Calculated properties

## hexagonal intermetallic Mg3HfNi8Ga4 in P-6m2
r2SCAN results
percentage of the positive CTE contribution offset by negative-Grüneisen modes at 300 K (r2SCAN): 0.00 %
r2SCAN full-QHA average linear CTE at 300 K: 14.7 10⁻⁶/K

## monoclinic cesium iron chloride (Cs3Fe2Cl8) in C2/m
r2SCAN+U+rVV10 results
V_zz(Fe): 10.1 ×10²¹ V/m²
iron electric field gradient (EFG) asymmetry parameter: 0.06

## zirconium oxide (ZrO2), (110) film, film thickness ~7 Å
HSE06@PBE results
computed min. direct gap: 5.213 eV

## rhombohedral cadmium tin arsenide (CdSn2As2) in R-3m
LDA results
elastic stiffness coefficient c33: 87.98 GPa
elastic stiffness coefficient c44: 22.66 GPa
ν (Hill average): 0.302
longitudinal sound velocity v_l (polycrystalline): 3.716 km s⁻¹
v_t (polycrystal): 1.977 km s⁻¹
Θ_D (elastic): 230.0 K

## AlGeP in P3m1, (01-12) surface
r2SCAN results
remark: may be polar
γ_surf: 1.17 J/m2

## monoclinic MgCd4Se2Te3 in Cm, neutral Cd vacancy (next to 3 Se and 1 Te), relative to the pure elements, supercell of 30 atoms
PBEsol results
remark: doubtful
formation energy: 3.18 eV

## tetragonal intermetallic Ba2Zn4GaSn3 in P-4m2
r2SCAN results
DOS(E_F) (with SOC): 0.30 per eV per atom

## tetragonal copper magnesium tin telluride (Cu2MgSnTe4) in I-4
r2SCAN+rVV10 results
rms vibrational amplitude of copper along a single axis at T = 0 K: 0.053 Å
rms vibrational amplitude of magnesium along a single axis at T = 0 K: 0.062 Å
rms vibrational amplitude of tin along a single axis at T = 0 K: 0.041 Å
rms vibrational amplitude of tellurium along a single axis at T = 0 K: 0.041 Å